Calculated properties

CaIr₂P₂ (P3₂21), positive charge carriers (holes)
functional: r²SCAN with spin–orbit coupling
remark: The undoped crystal's own electrons and holes change the coefficient by 10 μV/K or more up to 10¹⁸ per cm³ at 300 K, up to 10²⁰ at 600 K and up to 10²⁰ at 900 K, and the second set's often at heavier doping and lower temperature too. Those values, of which some even have their sign reversed, hang on the gap, and on giving electrons and holes the same relaxation time. r2SCAN usually makes a gap too narrow. HSE06 gives these bands a gap of 0.57 eV
highest power factor over relaxation time (300 K): 15 ×10¹⁰ W/(m K² s)
highest power factor over relaxation time (600 K): 27 ×10¹⁰ W/(m K² s)
highest power factor over relaxation time (900 K): 34 ×10¹⁰ W/(m K² s)

SrInAlTe4 (P4/nbm), holes
functional: r²SCAN with spin–orbit coupling
remark: The undoped crystal's own electrons and holes change the coefficient by 10 μV/K or more up to 10¹⁸ per cm³ at 900 K, and the second set's often at heavier doping and lower temperature too. Those values hang on the gap, and on giving electrons and holes the same relaxation time. r2SCAN usually makes a gap too narrow. HSE06 gives these bands a gap of 1.27 eV
highest power factor over relaxation time (300 K): 10 ×10¹⁰ W/(m K² s)
highest power factor over relaxation time (600 K): 22 ×10¹⁰ W/(m K² s)
highest power factor over relaxation time (900 K): 30 ×10¹⁰ W/(m K² s)

GaTiSbO₆ (P4₂nm), positive charge carriers (holes)
functional: HSE06 with spin–orbit coupling
highest power factor over relaxation time (300 K): 4.9 ×10¹⁰ W/(m K² s)
highest power factor over relaxation time (600 K): 13 ×10¹⁰ W/(m K² s)
highest power factor over relaxation time (900 K): 21 ×10¹⁰ W/(m K² s)

KNaGeO₃ (Pna2₁), electrons in the conduction band
functional: r²SCAN with spin–orbit coupling
highest power factor over relaxation time (300 K): 2.7 ×10¹⁰ W/(m K² s)
highest power factor over relaxation time (600 K): 7.6 ×10¹⁰ W/(m K² s)
highest power factor over relaxation time (900 K): 14 ×10¹⁰ W/(m K² s)

La₃ONS₂ (C2/m), electrons in the conduction band
functional: r²SCAN with spin–orbit coupling
highest power factor over relaxation time (300 K): 6.5 ×10¹⁰ W/(m K² s)
highest power factor over relaxation time (600 K): 17 ×10¹⁰ W/(m K² s)
highest power factor over relaxation time (900 K): 26 ×10¹⁰ W/(m K² s)

CuInZrSeS₂ (Cmcm), positive charge carriers (holes)
functional: r²SCAN with spin–orbit coupling
remark: The undoped crystal's own electrons and holes change the coefficient by 10 μV/K or more up to 10¹⁸ per cm³ at 600 K and up to 10¹⁹ at 900 K, and the second set's often at heavier doping and lower temperature too. Those values hang on the gap, and on giving electrons and holes the same relaxation time. r2SCAN usually makes a gap too narrow
highest power factor over relaxation time (300 K): 10 ×10¹⁰ W/(m K² s)
highest power factor over relaxation time (600 K): 25 ×10¹⁰ W/(m K² s)
highest power factor over relaxation time (900 K): 38 ×10¹⁰ W/(m K² s)

Mg3Zr2TiN6 (C2/m), holes
functional: r²SCAN with spin–orbit coupling
remark: The undoped crystal's own electrons and holes change the coefficient by 10 μV/K or more up to 10¹⁸ per cm³ at 900 K, and the second set's often at heavier doping and lower temperature too. Those values hang on the gap, and on giving electrons and holes the same relaxation time. r2SCAN usually makes a gap too narrow. HSE06 gives these bands a gap of 1.72 eV
highest power factor over relaxation time (300 K): 17 ×10¹⁰ W/(m K² s)
highest power factor over relaxation time (600 K): 47 ×10¹⁰ W/(m K² s)
highest power factor over relaxation time (900 K): 75 ×10¹⁰ W/(m K² s)

Ca₂ZnMoO₆ (P2₁/c), positive charge carriers (holes)
functional: r²SCAN with spin–orbit coupling
highest power factor over relaxation time (300 K): 37 ×10¹⁰ W/(m K² s)
highest power factor over relaxation time (600 K): 49 ×10¹⁰ W/(m K² s)
highest power factor over relaxation time (900 K): 49 ×10¹⁰ W/(m K² s)